DFT results

Calculations on InPt4Y (F-43m) (compare: mixture) with PBEsol against the same mixture relaxed again yield an energy in PBEsol above the mixture of its competing phases of 19 meV per atom.